Formula, Symmetry, Functional, Magnetic moment per atom [μ_B/atom]
Ba4Bi2CdZnO12, R-3m, r2SCAN+rVV10, 0.00